DFT results

Compound; Space group; System; measured; Method; Remark; Result
a-Ge₁₈As₃₂Se₅₀ (at.%); -; -; -; hybrid DFT (HSE06); a learned potential made the glass; computed E_g (without band tails) 2.073 eV
ZnPt₂PdSc₄; R-3m; -; -; DFT (r2SCAN); -; B_0 126 GPa
TlPdInCl6; P312; -; -; r²SCAN+rVV10 shifted to the HSE06 gap; -; "static refractive index n(0) 1.93; electronic dielectric constant 3.74; refractive index at 589 nm 2.03; Δn (long-wavelength limit) 0.010; double refraction for 589 nm light 0.036; direct absorption edge (α = 1 μm⁻¹) 2.48 eV"
ZrRh6Al5; Cmmm; -; -; DFT (r2SCAN); -; heat of formation -1.1 eV atom⁻¹
CrLaC; P4/nmm; -; -; r²SCAN+rVV10; -; "carbon 2p occupation number per atom 3.2; carbon 2p band centre (filled states only, Fermi level at zero) -3.52 eV"
Fe₇₇B₁₄P₉ amorphous alloy (at.%); -; -; -; DFT (r2SCAN); a learned potential made the glass; "ρ 7.153 g/cm³; average number of nearest neighbors per atom 11.985; average bond length d_avg 2.489 Å; formation energy per atom -0.038 eV atom⁻¹"
Zn₄Sc₃Si₂; P-62m; -; -; DFT (r2SCAN); -; average DOS within approximately ±0.2 eV of the Fermi level 0.343 states/eV per atom
Sr2PdAg; Fm-3m; (110) surface, 10.6 Å film; -; HISS; -; WF 2.4 eV
Ru₂BaO₆; P-31m; -; -; DFT (r2SCAN); -; "root-mean-square displacement of Ba along one axis at 0 K 0.040 Å; root-mean-square displacement of Ru along one axis at 0 K 0.033 Å; root-mean-square displacement of O along one axis at 0 K 0.058 Å"
Ra₄Mn₃CmO₁₂; R-3m; -; -; r²SCAN+U; -; Fermi-level density of states g(E_F) in the presence of SOC 0.15 per eV per atom
Pt₃Ti₂S₅Se₅; Cm; isolated sheet, thickness 1 layer; -; rVV10; -; cleavage energy 0.4 J m⁻²
Gd₃MgO; Pm-3m; -; -; hybrid DFT (HSE06); not the ground state; heat of formation -1.1 eV atom⁻¹
BaMg3Sn2; C2/m; holes; -; HSE06 + SOC; -; "maximum PF/τ at 300 K 1.6 ×10¹⁰ W/(m K² s); maximum PF/τ at 600 K 5.7 ×10¹⁰ W/(m K² s); maximum PF/τ at 900 K 8.9 ×10¹⁰ W/(m K² s)"
NpCu₂K₂S₄; C2/m; -; -; DFT (r2SCAN); -; "Bader partial charge averaged over K sites 0.82 e; Bader partial charge averaged over Cu sites 0.47 e; Bader partial charge averaged over Np sites 1.97 e; Bader partial charge averaged over S sites -1.13 e"
AlYSr₂Te₅; Cmc2₁; -; -; r²SCAN+rVV10; -; "elastic stiffness constant C11 79.7 GPa; elastic stiffness constant C12 18.9 GPa; elastic stiffness constant C13 26.3 GPa; elastic stiffness constant C22 48.8 GPa; elastic stiffness constant C23 26.3 GPa; elastic stiffness constant C33 52.8 GPa"
GeH/MoTeS vdW heterojunction; -; -; -; HSE06 with r²SCAN's spin-orbit shift; unreliable, as it has next to no gap; "computed band gap of the bottom layer 1.490 eV; computed band gap of the top layer 1.952 eV"
CaK₂H₄; I4/mmm; -; -; TPSS; doubtful; m_h* (harmonic average over directions) 2.791 m0
Sn₂CdNa₆; C2/m; at a pressure of 4 GPa; -; DFT-PBEsol; -; average DOS within approximately ±0.2 eV of the Fermi level 0.160 states/eV per atom
BiSrLi; Pnma; (100) slab, top layer a half-occupied layer of Sr, then Li, Bi, Bi, Li, 2 Sr and Li, from the bulk band edges; -; r²SCAN+rVV10; -; surface ionization energy 1.8 eV
SmPrK₂S₄; P2/m; -; -; r²SCAN+rVV10; 4f levels left out; computed band gap 2.5 eV
Rb₂CO₃; P2₁/c; -; -; DFT (r2SCAN); -; "shortest C–O distance 1.29 Å; shortest Rb–O distance 2.78 Å"
KF₂; R-3m; -; -; DFT (r2SCAN); -; static relative permittivity 7
cubic BaF₂; -; -; formation enthalpy -1207.1 kJ/mol (298 K); MACE-MPA-0 (a learned potential that was trained on PBE), at its own relaxed structure and not DFT's; -; heat of formation -3.8 eV atom⁻¹
Zn₇PdCa₂; P-4m2; -; -; DFT (r2SCAN); -; computed band gap 0.0 eV